Computed values

| formula | symmetry | method | result |
|---|---|---|---|
| wurtzite aluminum phosphide | - | LDA | cell volume 80.37 Å³; number of atoms in the cell 4; volume per atom 20.09 Å³ |
| MgGeTa₂Mo₂O₁₂ | Cmmm | r2SCAN+rVV10 | unit cell volume 392.0 Å³; number of atoms in the cell 36; volume per atom 10.89 Å³ |
| TiVI₆ | P-31m | PBE+D3(BJ) | volume of the unit cell (8 atoms) 272.0 Å³; volume per atom 34.00 Å³ |
| Rh₄BiP₃S₄ | R3 | HSE06 | unit cell volume (hexagonal axes) 576.1 Å³; number of formula units Z 3 |